Calculated properties

[r²SCAN] double perovskite Ca2FeReO6: crystallographic density Dx = 6.09 g/cm3, E_hull (compound itself excluded from the hull) = -34 meV per atom, cohesive energy per atom = 5.77 eV/atom, DOS at EF = 0.34 per eV per atom
[an independent-particle absorption spectrum (r²SCAN, shifted to HSE06's gap)] NaHfF5 (Cmcm), gap: HSE06, wavelength: 589, thickness: 500: theoretical absorption onset relative to the band gap = 0.05 eV, index of refraction n for 589 nm light = 1.45, birefringence at 589 nm = 0.014